| Formula | Symmetry | System | Functional | Result |
|---|---|---|---|---|
| PtZn8Ga2 | C2/m | - | r²SCAN | ΔE_hull 77 meV/atom; cohesive energy 2.21 eV atom⁻¹; density of states at the Fermi energy 0.24 per eV per atom; Sommerfeld parameter γ from the bare DOS at EF 6.2 mJ/(mol K²); ρ 8.19 g cm⁻³; energy of formation including the spin-orbit interaction -0.099 eV atom⁻¹ |
| ZrTiSi | I4/mmm | (0 0 1) facet, 14.7 Å thick layer | PBEsol+DMFT | Sommerfeld coefficient γ 9.024 mJ/(mol K²) |
| HfH2S | R3m | - | r²SCAN | constant-volume heat capacity at 50 K 9.6 J/(mol K); constant-volume heat capacity at 100 K 24.8 J/(mol K); constant-volume heat capacity at 200 K 42.4 J/(mol K); constant-volume heat capacity at 298 K 53.6 J/(mol K); constant-volume heat capacity at 600 K 77.2 J/(mol K); constant-volume heat capacity at 1000 K 89.6 J/(mol K) |
| CuAg2 | I4/mmm | - | r²SCAN | ΔE_hull 40 meV/atom; cohesive energy 3.17 eV atom⁻¹; density of states at the Fermi energy 0.27 per eV per atom; Sommerfeld parameter γ from the bare DOS at EF 1.92 mJ/(mol K²); ρ 10.07 g cm⁻³ |